{"compound": "NbTi5N6", "space_group": "C2/m", "method": "DFT-r2SCAN", "C44 [GPa]": 219, "C55 [GPa]": 217, "C66 [GPa]": 188, "C15 [GPa]": -41.5, "C25 [GPa]": 40.2, "C35 [GPa]": 0.6}
{"compound": "TiV5Sb2", "space_group": "P-4m2", "method": "DFT-r2SCAN", "C11 [GPa]": 334, "C12 [GPa]": 93.4, "C13 [GPa]": 108, "C33 [GPa]": 292, "C44 [GPa]": 49.8, "C66 [GPa]": 59.7}
{"compound": "Cu2CdSiSe4", "space_group": "Pmn21", "method": "DFT-r2SCAN", "C44 [GPa]": 21.4, "C55 [GPa]": 22.7, "C66 [GPa]": 24.3}
{"compound": "SnPd8", "space_group": "I4/mmm", "method": "DFT-r2SCAN", "C11 [GPa]": 265, "C12 [GPa]": 110, "C13 [GPa]": 162, "C33 [GPa]": 207, "C44 [GPa]": 68.4, "C66 [GPa]": 17.0}